Simulation summary

We ran r2SCAN on monoclinic NaAgZn₂F₆ (sodium silver zinc fluoride) (C2/c, No. 15) and found that its electron density of states mass is 0.53 m_e, its effective density of conduction states at 300 K is 9.5e+18 per cm³, its distance to the next conduction band is 3.16 eV, its hole mass is 42 m_e, its hole density of states mass is 32 m_e and its effective density of valence states at 300 K is 4.6e+21 per cm³. We ran PET-OMat-S (machine-learned potential) on rhombohedral Al3 B1 N6 Y2 (R3, No. 146) and found that its energy of formation is -1.27 eV/atom. We ran r2SCAN on orthorhombic Al3 Hf1 Ni1 Ru2 Zr2 (Amm2, No. 38) and found that its electrons per atom (filled shells, Hf 5d) is 3.0, its band centre from the Fermi level (filled shells, Hf 5d) is -2.50 eV, its electrons per atom (filled shells, Zr 4d) is 3.0, its band centre from the Fermi level (filled shells, Zr 4d) is -2.36 eV, its electrons per atom (filled shells, Ni 3d) is 8.9 and its band centre from the Fermi level (filled shells, Ni 3d) is -2.26 eV. We ran r2SCAN+U+rVV10 on monoclinic VF₄ (vanadium fluoride) (P2₁/c, No. 14) (at 300 K) and found that its lattice thermal conductivity (a) is 1.6 W/(m K), its lattice thermal conductivity (b) is 2.7 W/(m K) and its lattice thermal conductivity (c) is 4.0 W/(m K). We ran r2SCAN + SOC on rhombohedral La-Mg-Ni compound LaMg₃Ni₈ (R3m, No. 160) and found that its spin magnetisation is 0.11 T. We ran r2SCAN on Sr2GaSn6 (Amm2) and found that its nearest neighbours (Ga–Sn) is 2.62 Å, its nearest neighbours (Sn–Sn) is 2.86 Å and its nearest neighbours (Sr–Sn) is 3.44 Å. We ran r2SCAN+rVV10 on monoclinic Mn₂PtS₆ (manganese platinum sulfide) (C2/m, No. 12) and found that its hole mass (at 5° from c) is 0.92 m_e, its hole mass (along b) is 2.1 m_e and its hole mass (at 5° from the normal to the bc plane) is 4.4 m_e. When cubic Br1 Cu6 O8 Y1 (Fm3̄m, No. 225) is calculated with r2SCAN, the mean phonon frequency is 327 cm-1, the Debye temperature of the mean phonon frequency is 627 K, the widest phonon gap is 12 cm-1, the zero point energy is 60.8 meV/atom and the isochoric specific heat at 298 K is 0.466 J/(g K). When chalcopyrite ZnSiAs₂ is calculated with AFQMC on cohesion (with the RPA's size correction), the cohesive energy by AFQMC is 3.27 eV per atom and the share of the cohesive energy that comes from correlation is 51.3 %. When monoclinic CeFe₂F₈ (cerium iron fluoride) (Cm, No. 8) is calculated with r2SCAN+U shifted to the HSE06 gap, the refractive index at long wavelengths is 1.71, the electronic permittivity is 2.94, the refractive index at 589 nm is 1.32, the birefringence at long wavelengths is 0.136, the birefringence at 589 nm is 0.410 and the onset of direct absorption at 1 per μm is 1.66 eV. We ran LDA on CdN6 (C2) (+2.4% uniaxial strain along [100], other dimensions held) and found that its calculated band gap is 1.60 eV. When monoclinic Cr1 Cs1 Fe1 Li1 O9 V2 (P2₁/m, No. 11) is calculated with r2SCAN, the largest atomic moment is 3.83 μB, the magnetisation is 0.00 T and the lead of parallel spins over the best other order is -27 meV per magnetic atom. We ran r2SCAN+U on triclinic BaCaCo₂F₈ (barium calcium cobalt fluoride) (P1̄, No. 2) and found that its mean Bader charge (Ba) is 1.74 e, its mean Bader charge (Ca) is 1.70 e, its mean Bader charge (Co) is 1.54 e and its mean Bader charge (F) is -0.81 e. When a V_K center in rhombohedral B1 Cl2 K1 O3 Zn2 (R32, No. 155) is calculated with r2SCAN with HSE06 band edges, the transition level above valence band (0/-1) is 1.20 eV and the transition level below conduction band (0/-1) is 4.39 eV. When AgGaGeO4 (I-4) is calculated with PBEsol (remark: doubtful), the hole mass (harmonic mean over directions) is 3.043 m_e. We ran r2SCAN + SOC on orthorhombic Hf₂CoB₂ (hafnium cobalt boride) (Cmmm, No. 65) and found that its spin magnetisation is 0.23 T. When cubic SrPdGe (strontium palladium germanide) (P2₁3, No. 198) is calculated with r2SCAN, the shear modulus is 17.9 GPa, the Young's modulus is 49.4 GPa, the Poisson ratio is 0.38, the density is 6.06 g/cm³, the hydrostatic bulk modulus is 67.9 GPa and the universal anisotropy index is 1.4. We ran HSE06 on an orthorhombic Y-Sc-Ni-Zn compound YScNi₂Zn(100) slab (Imm2, No. 44) (10.3 Å film) and found that its calculated band gap is 0.00 eV. When a S_O center in orthorhombic MoO₃ (molybdenum oxide) (Pna2₁, No. 33) (site 4a at 0.2 0.29 0.46) is calculated with r2SCAN with HSE06 band edges (remark: further charges may be stable), the emission width at 300 K (hole capture at charge +1) is 0.43 eV. We ran HSE06 on triclinic F5 I1 N2 O4 (P1̄, No. 2) and found that its calculated band gap is 3.26 eV. We ran r2SCAN on orthorhombic BeSiN₂ (Pna2₁, No. 33) and found that its highest polar longitudinal frequency is 1105 cm-1. When monoclinic CsLiPuO₃ (cesium lithium plutonium oxide) (P2₁/m, No. 11) is calculated with r2SCAN, the volume is 18.0 Å³/atom. When La2SeSCl2 (Pmn21) is calculated with SevenNet-l3i5 (machine-learned potential), the transverse speed of sound in a polycrystal is 2.062 km/s and the elastic Debye temperature is 236.0 K. We ran r2SCAN shifted to the HSE06 gap on orthorhombic Cu1 S1 Sc1 Se2 Sn1 (Cmcm, No. 63) and found that its calculated onset above band gap is 0.57 eV, its onset of direct absorption at 10 per μm is 2.50 eV, its direct absorption at 589 nm is 0.050 per μm and its efficiency of an ideal solar cell 0.5 μm thick by direct absorption is 13.1 %. When Fe2PtI8 (C2/m) is calculated with r2SCAN+U+rVV10, the electrons per atom (filled shells, Fe 3d) is 6.1, the band centre from the valence band top (filled shells, Fe 3d) is -5.60 eV, the electrons per atom (filled shells, Pt 5d) is 8.9, the band centre from the valence band top (filled shells, Pt 5d) is -1.99 eV, the electrons per atom (filled shells, I 5p) is 5.3 and the band centre from the valence band top (filled shells, I 5p) is -1.95 eV. When a Fe_Ga center in monoclinic GaAl₂Sb₃ (gallium aluminum antimonide) (Cc, No. 9) is calculated with r2SCAN+rVV10 with HSE06 band edges, the transition level above valence band (0/-1) is 0.56 eV, the transition level below conduction band (0/-1) is 1.02 eV, the transition level above valence band (-1/-2) is 1.38 eV and the transition level below conduction band (-1/-2) is 0.20 eV. When Pd8Te (I4/mmm) is calculated with r2SCAN, the field gradient Vzz (Te) is 1.90 ×10²¹ V/m² and the field gradient's asymmetry (Te) is 0.00. We ran r2SCAN on tetragonal RbAgO (rubidium silver oxide) (I4/mmm, No. 139) and found that its gap slope with pressure is 46.7 meV/GPa, its calculated gap slope with log volume is -1.36 eV, its calculated least direct gap slope with log volume is -1.43 eV and its hydrostatic bulk modulus is 29.1 GPa. We ran r2SCAN on cubic CmHO (F4̄3m, No. 216) and found that its electrons per atom (filled shells, H 1s) is 1.2 and its band centre from the valence band top (filled shells, H 1s) is -2.84 eV. When amorphous Al₀.₃₆Zr₀.₃₁Hf₀.₂₂La₀.₁₁O₁.₅₈₆N₀.₁₁₉ is calculated with r2SCAN with HSE06's shift (remark: a learned potential made the glass), the calculated Tauc gap is 4.692 eV and the refractive index at 633 nm is 2.039. We ran HSE06 + SOC on hexagonal SnNb₃S₆ (tin niobium sulfide) (P6₃/mcm, No. 193) and found that its undoped Seebeck coefficient with scattering by density of states (600 K) is -1 μV/K. When BiScO₃(010) [Cc] grown on SnO₂(100) [P4₂/mnm] is calculated with r2SCAN+rVV10 with HSE06 band edges, the valence offset (film less substrate) is 1.01 eV and the conduction offset (film less substrate) is 1.74 eV.